Simulation summary

BaSr2TeO6 (#148); r2SCAN; me* (∥ ab) 0.46 m0; electron effective mass along [001] 0.48 m0
K2P3 (#69); r2SCAN+rVV10; electron effective mass along [001] 0.31 m0; me* along a 1.2 m0; electron effective mass along b 1.4 m0
NaTlPuCl6 (#163); r2SCAN+rVV10; me* (∥ ab) 28 m0; electron effective mass along [001] 27 m0
KSc(SeO3)2 (#186); r2SCAN; me* (∥ ab) 1.3 m0; electron effective mass along [001] 18 m0
Sb2SeS2 (#12); r2SCAN+rVV10; electron effective mass along b 0.28 m0; electron m* at 6° relative to the a axis 0.33 m0; electron effective mass along a direction 6° from the reciprocal axis c* 0.69 m0
C23H16O (#2); r2SCAN+rVV10; electron effective mass me* at 6° to [01−1] 14 m0; electron effective mass me* at 22° to [111] 39 m0
MgAlF5 (Immm); r2SCAN; me* along a 0.54 m0; electron effective mass along b 0.56 m0; electron effective mass along [001] 0.60 m0
Sr3V2O3S4 (#173); r2SCAN; me* (∥ ab) 12 m0; electron effective mass along [001] 3.0 m0
InRuO4 (#14); r2SCAN; electron effective mass at 11° from the normal to the bc plane 0.93 m0; electron effective mass along b 4.5 m0; effective mass mn* for electrons 11° away from the c axis 8.6 m0
BaZrSi2O7 (#14); r2SCAN; electron effective mass along [001] 4.7 m0; electron effective mass along b 6.1 m0; effective electron mass along a* 32 m0
CsMgMoF6 (Imma); r2SCAN+U; electron effective mass along b 0.63 m0; me* along a 4.7 m0; electron effective mass along [001] 11 m0
ScVO2(SeO3)2 (#14); r2SCAN; effective mass mn* for electrons 3° away from the c axis 18 m0; electron effective mass along b 32 m0
Na3Y2TiTe6 (#12); r2SCAN+rVV10; electron m* at 3° relative to the a axis 0.84 m0; electron effective mass along b 2.2 m0; electron effective mass along a direction 3° from the reciprocal axis c* 6.2 m0
NASICON-type BaTi4(PO4)6; r2SCAN; me* (∥ ab) 26 m0; electron effective mass along [001] 13 m0
C10H22N4O8 (#1); r2SCAN+rVV10; me* along a 1.2 m0
SrZn(OH)4·H2O (#2); r2SCAN; electron effective mass at 17° from the normal to the bc plane 0.46 m0; effective mass mn* for electrons 24° away from the c axis 0.48 m0; effective mass of electrons (36° from the normal to the a–c plane) 0.48 m0